Simulation summary

Formula & Space group & System & Functional & Result & experiment \\
\hline
massicot (PbO) & - & - & optB86b-vdW & formation energy -1.19 eV per atom & formation enthalpy -218 kJ/mol (298 K, yellow form) \\
Ra4PbTe5 & I4/mmm & - & r²SCAN+rVV10 & formation energy -1.65 eV per atom & - \\
AlGa2B3N3As3 & P-62m & - & optB88-vdW & hole mass (harmonic mean over directions) 0.223 m_e & - \\
rhombohedral ordered Mg0.5Zn0.5Se & R-3m, #166 & applied [11-20]–[0001] shear of +1.12% & HSE06@PBE & theoretical smallest direct gap 1.468 eV & - \\